compound  symmetry  system  method  remark  result
orthorhombic Sc2TeS2  #71  n-type carriers  HSE06 with spin–orbit coupling  -  maximum power factor divided by relaxation time at 300 K 9.0 ×10¹⁰ W/(m K² s); maximum power factor divided by relaxation time at 600 K 27 ×10¹⁰ W/(m K² s); maximum power factor divided by relaxation time at 900 K 49 ×10¹⁰ W/(m K² s)
tetragonal Na2HgO2  #139  H in an interstitial position, Δμ at the growth limit of lowest defect ΔHf  r2SCAN with HSE06 band edges  further charges may be stable  defect formation enthalpy with the Fermi energy at midgap 0.72 eV
rhombohedral CoNiSi4  #166  -  DFT (r2SCAN)  -  density 5.04 g/cc; decomposition energy ΔEd (compound minus competing phases) -26 meV/atom; energy of cohesion 5.09 eV/atom; density of states at the Fermi level 0.17 per eV per atom
hexagonal ordered Hf0.5Zr0.5Pd2In  #187  -  DFT (r2SCAN)  -  number of 5d electrons per hafnium atom in filled states 2.7; Hf 5d-band center vs. EF (occupied states) -2.48 eV; number of 4d electrons per zirconium atom in filled states 2.8; Zr 4d-band center vs. EF (occupied states) -2.26 eV; number of 4d electrons per palladium atom in filled states 9.2; Pd 4d-band center vs. EF (occupied states) -3.54 eV